KLiBeF4 [P63]
functional: r²SCAN
remark: signs depend on the cell's orientation
NLO coefficient d33: 0.17 pm/V
NLO coefficient d31: -0.10 pm/V

DyB2C2 [P4/mbm]
functional: PBEsol
formation enthalpy: -0.49 eV/atom